Zr3Ti2Ga3 in P6_3/mcm by DFT (r2SCAN) => reflectance (450 nm) 46 %, reflectance (550 nm) 55 %, reflectance (633 nm) 53 %, reflectance (650 nm) 54 %
SrMg4Ga2 (131) in Cmmm, Ga-terminated, with 2 Mg beneath by DFT (r2SCAN) => surface energy 0.75 J/m²
ZnGaAl6 in P4/mmm by DFT (r2SCAN) => computed band gap 0.00 eV
KLiHg2F8 in P-1 by DFT (r2SCAN) => energy above hull 44 meV/atom, cohesive energy 2.75 eV/atom, density 5.53 g/cm³, formation energy with spin-orbit coupling -1.890 eV/atom
Rh2InGe in Pmmn by DFT (r2SCAN) (remark: metallic, and in good metals electrons carry most of the heat) => bulk over shear modulus 2.92, longitudinal sound speed 4.77 km/s, transverse sound speed 2.32 km/s, mean sound speed 2.60 km/s, Debye temperature 300 K, minimum lattice thermal conductivity 0.79 W/(m K)
Ca5GeSe6 in C2/m, (131) surface, ending in Ca5GeSe6 over Ca5GeSe6 by r2SCAN+rVV10 => computed gap at face 2.48 eV
NbCo2B2 in I4/mmm by DFT (r2SCAN) => interband ε2 (3 eV) 14, interband ε2 (5 eV) 12
amorphous Fe68B17Ti15 by DFT (r2SCAN) (remark: a learned potential made the glass) => density 6.86 g/cm³
ScCdNi4 in F-43m by MACE-MPA-0 (machine-learned potential) => lowest optical phonon at the zone centre (negative if imaginary) 114.3 cm⁻¹
MgAlO(PO4) in P21/c, electrons by r2SCAN with spin–orbit coupling => Seebeck coefficient at 300 K (doping 1e+18 per cm³) -403 μV/K, Seebeck coefficient at 300 K (doping 1e+19 per cm³) -212 μV/K, Seebeck coefficient at 300 K (doping 1e+20 per cm³) -67 μV/K
LiCu2O2 in Pnma by r2SCAN+U => gain of a spin spiral over the lowest collinear order 0.9 meV per magnetic atom, twist of the spin spiral 363 ° per nm, period of the spin spiral 10 Å, angle from collinear of the spiral's nearest spins that turn 50 °
CdTiSeO6 in P312 by B1WC => volume 11.3 Å³ per atom
C27H27NO4 in P1 by r2SCAN+rVV10 => volume 8.7 Å³ per atom
α-bismuth orthotantalate by DFT (PBE) (remark: of the electrons alone, at long wavelengths) => refractive index 2.40, birefringence 0.0751
Ca2ZnO3 in P-3m1 by rigid-ion Morse (force field) => elastic constant C44 82.34 GPa, Poisson's ratio (Hill average) 0.318, longitudinal speed of sound in a polycrystal 6.777 km/s, transverse speed of sound in a polycrystal 3.502 km/s, elastic Debye temperature 509.1 K
K2NaNiF6 in I4/mmm by r2SCAN+U => energy above hull 0.0 meV/atom, density 3.35 g/cm³
RbCuCoBr5 in C2/c by r2SCAN+U+rVV10 => volume 29.7 Å³ per atom
Fm-3m K2SnCl6(100) on I4/mmm Ba4As2O(001) by r2SCAN+rVV10 with HSE06 band edges => valence offset (film less substrate) -3.89 eV, conduction offset (film less substrate) -1.33 eV
Sr3BiRhO6 in R-3c by DFT (r2SCAN) => electron density of states mass 12 m_e, effective density of conduction states at 300 K 1.1e+21 per cm³, distance to the next conduction band 0.00 eV, hole mass 2.4 m_e, hole density of states mass 4.3 m_e, effective density of valence states at 300 K 2.2e+20 per cm³
Co(0001) bonded to VB(111) by r2SCAN+rVV10 (remark: this method failed its lab check) => work of separation 4.86 J/m², work of adhesion (at most twice the metal's surface energy) 4.86 J/m²
trigonal SiO2(10-10)/ilmenite-type CaSnO3(0001) by r2SCAN+rVV10 => shortest distance across 1.65 Å
Al2CrF9 in P-3m1 by hybrid DFT (HSE06) => electronic permittivity 1.98, refractive index 1.41, birefringence 0.000, reflectance below the gap 0.028, electronic polarisability 8.68 Å³ per formula unit
CsCrMoF6 in C2/c by hybrid DFT (HSE06) => computed least direct gap 3.92 eV
PbSe(100) deposited on Te(10-10), lattice match 2 by r2SCAN+rVV10 with HSE06 band edges => valence offset (film less substrate) 0.00209 eV, conduction offset (film less substrate) -0.0990 eV
CuIn5Se4S4 in P-42m by r2SCAN+rVV10 shifted to the HSE06 gap => refractive index at 589 nm (across c) 2.75, refractive index at 589 nm (along c) 2.85
stannite CuZn2InS4 in I-42m by DFT (r2SCAN) => volume 20.4 Å³ per atom
Mo2RuAl in Immm by MS0 => density of states within about 0.2 eV of the Fermi level 0.443 states/eV per atom, mean Fermi velocity 5.118 10⁵ m/s
CeCrZrO6 in P4_2nm by r2SCAN+U => effective density of valence states at 300 K 6.1e+20 per cm³, distance to the next valence band of its spin 0.00 eV, distance to the valence top of the other spin 0.22 eV
YI3 in R-3, (0001) surface, ending in 3 I over 2 Y by r2SCAN+rVV10 => outer atoms move out from slab middle (I) 0.00 Å
BaCuAl2 in R3m by DFT (r2SCAN) => unscreened plasma energy of free electrons 4.03 eV, least unscreened plasma energy over polarisations 2.78 eV, lowest plasmon 10.53 eV, sunlight absorbed by an opaque piece 47 %, daylight through a 10 nm film 31 %, width of hyperbolic range 0.00 eV
MgInGaF6 in P312 by DFT (r2SCAN) => strongest Raman line 519 cm-1, strongest Raman line percent of area 60, strongest Raman line efficiency 69 ×10⁻⁹ per cm per sr, total Raman efficiency 110 ×10⁻⁹ per cm per sr, mean electronic permittivity 2.43
La3Cu3BiSb3 in R3c, temperature: 900, bands: hse06, carriers: holes, doping: 19 by r2SCAN's bands fitted to HSE06's (with spin-orbit coupling) => band gap of the bands used, in HSE06 with spin-orbit coupling 0.33 eV